Calculated properties

crystal  space group  functional  total magnetic moment [μB per formula unit]
KGeCl3  #11  r2SCAN+rVV10  0.00
Ag3IBr2Cl2  #12  r2SCAN+D4  0.00
Li4RuIrO6  #5  r²SCAN  0.00
Ba2SnTe3  #14  HSE  0.00